First-principles data

compound & space group & theory & σ_abs/V for a small spherical nanoparticle in water at λ = 400–700 nm [μm²/μm³] & σ_abs/V for a small spherical nanoparticle in water at λ = 700–1350 nm [μm²/μm³] \\
\hline
IrRhY2 & P4/mmm & r2SCAN & 25 & 4.6 \\